PET-OMat-S (machine-learned potential) predicts that Nb₂GeS (Imm2, orthorhombic) has a cell volume V of 135.0 Å³ and a number of atoms in the cell of 8.

PET-MAD-S 1.6 (machine-learned potential) predicts that Heusler LuCu₂In has a volume of the conventional unit cell of 273.5 Å³, a number of formula units Z of 4 and a volume per atom of 17.09 Å³.

r²SCAN+rVV10 predicts that PbPu₂Cl₈ (C2/m, monoclinic) has a volume of the unit cell of 669.5 Å³ and a number of atoms in the cell of 22.

HSE gives geikielite (MgTiO₃) a conventional cell volume (hexagonal axes) of 305.4 Å³ and a number of atoms in the cell of 30.

MS-PBEl predicts that BaGa2 (Fd-3m) has a unit cell volume (Z = 8) of 593.4 Å³.

r²SCAN predicts that CdBe₄Te₅ (I-4, tetragonal) has a cell volume V of 495.2 Å³ and a number of formula units Z of 2.

WC predicts that RbO₃I (R3m, rhombohedral) has a unit cell volume (hexagonal axes, Z = 3) of 259.6 Å³.

r²SCAN gives Mg₄HfW₂O₁₂ (R-3, rhombohedral) a unit cell volume (hexagonal axes) of 610.5 Å³ and a number of atoms in the cell of 57.